First-principles data

formula & space group & method & result \\
\hline
Zr3TiBe2B6 & P6/mmm, no. 191 & r²SCAN & cell volume V 126.2 Å³; number of formula units Z 1 \\
Mn3IrCu2 & C2/m & r²SCAN & volume of the conventional unit cell 318.5 Å³; number of formula units Z 4 \\